Calculations on CsCl-type LiAg with PBE yield a volume of the conventional unit cell (Z = 1) of 31.97 Å³ and a volume per atom of 15.99 Å³.
With HISS, we obtain for ordered La4AlSbSe0.5S1.5 (space group C2/m, monoclinic) a volume of the conventional unit cell of 959.7 Å³ and a number of atoms in the cell of 32.
With r2SCAN, we obtain for Pb4SnSe2Te3 (space group R3m, rhombohedral) a volume of the conventional unit cell (hexagonal axes, Z = 3) of 963.8 Å³.
Calculations on Sc2AsPO6 (space group R3m) with MACE-MPA-0 (machine-learned potential) yield a unit cell volume (hexagonal axes) of 452.3 Å³ and a number of formula units Z of 3.
Calculations on Ba2LaSbO6 (space group Fm-3m) with MACE-MPA-0+D3(BJ) (machine-learned potential) yield a unit cell volume (40 atoms) of 655.2 Å³.
With r2SCAN, we obtain for CaSnGe3O9 (space group C2, monoclinic) a unit cell volume (28 atoms) of 365.5 Å³.
Calculations on Sc2NF2 (space group P-3m1, trigonal) with r2SCAN yield a cell volume V of 61.70 Å³, a number of formula units Z of 1 and a volume per atom of 12.34 Å³.
With Stillinger-Weber (force field), we obtain for ZnCd3Te4 (space group P-43m) a unit cell volume of 260.1 Å³, a number of formula units Z of 1 and a volume per atom of 32.52 Å³.
With PET-OMat-S+D3(BJ) (machine-learned potential), we obtain for Cd4Te3Se (space group P-43m, cubic) a volume of the unit cell of 265.2 Å³ and a number of formula units Z of 1.
Calculations on La6P2Se3S (space group C2/m, monoclinic) with r2SCAN yield a volume of the unit cell of 667.4 Å³ and a number of formula units Z of 2.
Calculations on Pt2AgGa (space group Fmmm) with PET-OMat-S (machine-learned potential) yield a unit cell volume (Z = 4) of 252.5 Å³.
With r2SCAN, we obtain for ZrAu (space group P4/nmm, tetragonal) a unit-cell volume of 79.68 Å³ and a number of atoms in the cell of 4.
With r2SCAN+rVV10, we obtain for Pt3CTe (space group P2/m) a cell volume V (Z = 12) of 1075 Å³.
With PBEsol, we obtain for GaAl2PAs2 (space group I-4m2, tetragonal) a unit-cell volume (Z = 2) of 263.9 Å³.
Calculations on TaZn3 (space group Pm-3m) with r2SCAN yield a unit cell volume of 58.72 Å³ and a number of atoms in the cell of 4.
With HSE06, we obtain for RbLi2AcSb2 (space group C2/m, monoclinic) a unit cell volume of 384.5 Å³ and a number of atoms in the cell of 12.
Calculations on Al3BN2P2 (space group P-4m2, tetragonal) with PBEsol yield a unit-cell volume of 102.8 Å³ and a number of formula units Z of 1.
Calculations on PaCuGe (space group P-6m2) with r2SCAN yield a unit cell volume of 56.82 Å³ and a number of formula units Z of 1.
Calculations on Sc4TaN5 (space group P63/mmc) with r2SCAN yield a volume of the unit cell (20 atoms) of 221.2 Å³.
Calculations on Nd4Mn2CoGa16 (space group P4/mmm, tetragonal) with PBE yield a unit cell volume (Z = 1) of 436.3 Å³ and a volume per atom of 18.97 Å³.
Calculations on Mn4RuGe (space group Cmmm, orthorhombic) with MACE-MPA-0 (machine-learned potential) yield a cell volume V (Z = 2) of 144.3 Å³.
Calculations on carbon dioxide (space group C2, monoclinic) with HSE06 yield a volume of the unit cell (Z = 8) of 217.6 Å³.
Calculations on K2FeAuBr6 (space group P-1, triclinic) with r2SCAN+rVV10 yield a conventional cell volume (20 atoms) of 577.8 Å³.
With PBE+D3(BJ), we obtain for ordered In0.5Ga0.5P0.5Sb0.5 (space group R3m, rhombohedral) a unit cell volume (hexagonal axes, 12 atoms) of 325.4 Å³.